Task: estimate the HSE06 result for Ga₂Ge₂O₇ (Fd3̄m).
Answer: volume of the conventional unit cell 835.8 Å³ and number of atoms in the cell 88

Task: estimate the PBEsol result for Li₃AgI₄ (Amm2).
Answer: volume of the conventional unit cell 514.3 Å³ and number of formula units Z 2

Task: estimate the r2SCAN result for Pa₂InGe₂ (P4/mbm).
Answer: volume of the conventional unit cell 225.7 Å³, number of formula units Z 2 and volume per atom 22.57 Å³

Task: estimate the r2SCAN+D3(BJ) result for Al₂PAs (P4̄m2).
Answer: volume of the conventional unit cell 85.82 Å³ and number of formula units Z 1